DFT results

Mg3W5Ag2 intermetallic [P4/nmm] by r²SCAN → volume 17.4 Å³/atom